Within r²SCAN, a NiAs₂ contact to AlGaN₂(000-1) is found to have an interface energy E_int of 2.04 J/m^2.
Within r²SCAN, a LaSi₂ contact to InGaP₂(110) is found to have an interface energy E_int of 0.110 J/m^2.
a ScPd₃ contact to Ge(001) was studied in r²SCAN, where its interface energy E_int equals 0.30 J/m^2.
a ZrNi₃ contact to AlGaAs₂(001) was studied in r²SCAN, where its interface energy E_int equals 0.86 J/m^2.
Within r²SCAN, TiP on Si(110) is found to have an interface energy E_int of 1.37 J/m^2.
a TiAl₂ contact to Si(111) was studied in r²SCAN, where its interface energy E_int equals 0.88 J/m^2.
Ca2In on ZnO(000-1) was studied in r²SCAN, where its interface energy E_int equals -4.00 J/m^2.
an YSi contact to GaSb(001) was studied in r²SCAN, where its interface energy E_int equals -0.05 J/m^2.
Within r²SCAN, ZrSi2 on SiGe(110) is found to have an interface energy E_int of 1.15 J/m^2.
Within r²SCAN, a LaSn₃ contact to ZnO(10-10) is found to have an interface energy E_int of -0.87 J/m^2.
PtGa2 on SiGe(110) was studied in r²SCAN, where its interface energy E_int equals 0.69 J/m^2.
Within r²SCAN, La4Rh3 on SiGe(001) is found to have an interface energy E_int of -0.56 J/m^2.